Calculated properties

C14H10Cl4 (space group P21) / r²SCAN+rVV10 / volume of the conventional unit cell 653.0 Å³ / number of formula units Z 2 / volume per atom 11.66 Å³
Ba2MnHfSe5 (space group Cmc21) / r²SCAN+rVV10 / volume of the conventional unit cell (Z = 4) 1007 Å³
ordered CoSi0.25Ge0.75 (space group Cm) / GGA-PBEsol / volume of the conventional unit cell (16 atoms) 200.7 Å³
Fe4S4Tl (space group I4/mmm) / r²SCAN+rVV10 / volume of the conventional unit cell (Z = 2) 332.3 Å³
RuSiY2 (space group Amm2) / r²SCAN / volume of the conventional unit cell (8 atoms) 175.4 Å³
WMoS3Se (space group P3m1) / MACE-MPA-0+D3(BJ) (machine-learned potential) / volume of the conventional unit cell 110.4 Å³ / number of formula units Z 1
CuPt-ordered As2GaIn (space group R3m) / CHGNet 0.3.0 (machine-learned potential) / volume of the conventional unit cell (hexagonal axes) 319.4 Å³ / number of formula units Z 3
Co3PtRh2 (space group P6322) / r²SCAN / volume of the conventional unit cell (Z = 2) 154.6 Å³ / volume per atom 12.88 Å³
α-N2SZr2 / GGA-PBEsol / volume of the conventional unit cell 71.14 Å³ / number of atoms in the cell 5
LuMoO4Br (space group P-1) / PET-MAD-S 1.6 (machine-learned potential) / volume of the conventional unit cell (Z = 2) 240.2 Å³
monoclinic GeP / r²SCAN+D3 / volume of the conventional unit cell (24 atoms) 509.0 Å³
AlCuNSr (space group P4/nmm) / r²SCAN / volume of the conventional unit cell (8 atoms) 137.6 Å³
InN4ScY2 (space group I4/mmm) / SevenNet-l3i5 (machine-learned potential) / volume of the conventional unit cell 218.9 Å³ / number of formula units Z 2
Mo4PtTa5 (space group P4/mmm) / r²SCAN / volume of the conventional unit cell 167.0 Å³ / number of atoms in the cell 10 / volume per atom 16.70 Å³
C2GeSn3 (space group Imm2) / PET-OMat-S (machine-learned potential) / volume of the conventional unit cell 241.8 Å³ / number of formula units Z 2
Ba2Ni2Pd2Sb3 (space group I-4m2) / r²SCAN / volume of the conventional unit cell (18 atoms) 441.0 Å³
MnRh5Ga6 (space group Immm) / GGA-PBEsol / volume of the conventional unit cell (24 atoms) 315.7 Å³
TbLiS2 (space group R-3m) / MACE-MPA-0 (machine-learned potential) / volume of the conventional unit cell (hexagonal axes) 247.8 Å³ / number of formula units Z 3 / volume per atom 20.65 Å³
KSnO3 (space group P4mm) / PET-MAD-S 1.6 (machine-learned potential) / volume of the conventional unit cell 81.83 Å³ / number of formula units Z 1 / volume per atom 16.37 Å³
Hg4As2IBr (space group Pmma) / r²SCAN+rVV10 / volume of the conventional unit cell 510.4 Å³ / number of atoms in the cell 16
Fe2Ge3Nb2Sc2Si (space group Cm) / HSE / volume of the conventional unit cell 313.2 Å³ / number of formula units Z 2
IrNi3Si4 (space group Pm) / GFN1-xTB (tight binding) (remark: doubtful: it relaxed to a cell whose proportions differ from the given one's by over 8%) / volume of the conventional unit cell (8 atoms) 113.9 Å³ / volume per atom 14.23 Å³
CO2 (space group Cc) / r²SCAN / volume of the conventional unit cell 189.4 Å³ / number of formula units Z 8
InRhY (space group Pnma) / GGA-PBE / volume of the conventional unit cell 258.2 Å³ / number of atoms in the cell 12